Calculated properties

NaAlSb4 in Pnma / r²SCAN+rVV10 / average volume per atom: 30.4 Å³ per atom
InSeCl in P21/c, monoclinic / r²SCAN+rVV10 / average volume per atom: 26.5 Å³ per atom
TaMo3Ga2C2 in P3m1, trigonal / r2SCAN / average volume per atom: 13.5 Å³ per atom
Rb2MgI4 in I4/mmm, tetragonal / BLYP / average volume per atom: 48.9 Å³ per atom
Er6CoTe2 in Amm2, orthorhombic / r²SCAN+rVV10 / average volume per atom: 25.1 Å³ per atom
ZrTi2Fe in P4/mmm / r2SCAN / average volume per atom: 16.8 Å³ per atom
Ti2TaCu3 in Cmmm, orthorhombic / r2SCAN / average volume per atom: 14.3 Å³ per atom
HgAl2GeI8 in C2/m, monoclinic / r²SCAN+rVV10 / average volume per atom: 41.1 Å³ per atom